Simulation summary

Formula	Space group	Method	Remark	Net moment per formula unit [μB]
Ho₆ScSe₈	No. 225	r2SCAN	4f moments left out	0.00
Ba2ScO4	I4/mmm	r2SCAN	-	1.00
MnFe₂Ni₂	No. 12	PBEsol	doubtful; another spin order may be lower	2.92
La6WN8	Fm-3m	r2SCAN	-	0.00
FrPtTeO₆	No. 149	r2SCAN	-	1.00
LiBiNi₃₀O₃₂	No. 123	r²SCAN+U	-	0.00
Ba₃Pd₂S	No. 65	PBEsol	-	0.00
K₃Na₃La₄O₉	No. 160	r2SCAN	-	0.00
Ba2NiPtO6	P21/m	r2SCAN	-	0.00
Fe3N2	I4/mmm	BEEF-vdW	not the ground state	0.00
FeCo₅Ga₂	No. 123	revTPSS	-	9.23
ScRhFeCd	No. 119	PBEsol	another spin order may be lower	1.74
NaCaBiO3	P31	r²SCAN+rVV10	-	0.00
chalcopyrite MgSiAs2	I-42d	r²SCANh	-	0.00
Ag3SF	P1	r²SCAN+rVV10	-	0.00
hexagonal NiTe	-	r²SCAN+rVV10	-	0.00
MgMnSe₂	No. 33	r²SCAN+rVV10	-	0.00
NaVOSe	No. 25	PBEsol	another spin order may be lower	2.0
SrCo2P2	I4/mmm	PBE	-	0.69
ZnS	No. 129	r²SCAN+rVV10	-	0.00
FePtNi₂	No. 10	WC	another spin order may be lower	4.64
C₁₄H₂₄N₂NiO₁₅P₄	No. 15	SCAN+rVV10	another spin order may be lower	2.00
LiAgSc2S4	Imma	r2SCAN	-	0.00
Fe2CoCu	Pmmm	LDA	another spin order may be lower	6.37